Q: What does r2SCAN meta-GGA give for cubic KPtGe in P2₁3, No. 198?
A: The cell volume (12 atoms) is 307.7 Å³.

Task: estimate the r2SCAN meta-GGA result for orthorhombic MgAg₄Zn₈ in Pmm2, No. 25.
Answer: cell volume (13 atoms) 209.9 Å³

Task: estimate the HSE06 hybrid DFT result for CrTiSbO6 in P42nm.
Answer: cell volume (18 atoms) 190.6 Å³

Task: estimate the TPSS result for rhombohedral InGaN₂ in R3m, No. 160.
Answer: cell volume (hexagonal axes, 12 atoms) 165.2 Å³ and volume per atom 13.77 Å³

Task: estimate the DFT (PBE) result for cubic MnRh in Pm3̄m, No. 221.
Answer: cell volume 27.89 Å³ and number of formula units Z 1

Task: estimate the MACE-MPA-0 (machine-learned potential) result for SiSn in R3m.
Answer: cell volume (hexagonal axes) 823.5 Å³, number of atoms in the cell 30 and volume per atom 27.45 Å³

Task: estimate the r2SCAN meta-GGA result for orthorhombic copper germanium sulphide in Imm2, No. 44.
Answer: cell volume 219.7 Å³ and number of formula units Z 2

Q: What does r2SCAN meta-GGA give for tetragonal Mg₃BeGa₈Te₁₆ in P4̄, No. 81?
A: The cell volume is 887.0 Å³ and the number of formula units Z is 1.